{"compound": "Sc3CoPd2", "space_group": "No. 123", "system": "Ni_{Co}, 1 of 4 replaced", "method": "MACE-MPA-0 (machine-learned potential)", "substitution energy [eV]": -0.2}